r2SCAN meta-GGA predicts that SrHfN2 (P4/nmm) has a net magnetization of 0.00 μ_B/atom.
r2SCAN meta-GGA gives NiPd3Au4 (I4/mmm) a net magnetization of 0.00 μ_B/atom.
r2SCAN meta-GGA gives orthorhombic SrTi3Ag5 (Cmcm, #63) a net magnetization of 0.00 μ_B/atom.
PBEsol+SOC predicts that tetragonal HoFe2B2(100) (I4/mmm, #139) (thickness t = 3.6 Å) has a net magnetization of 1.42 μ_B/atom.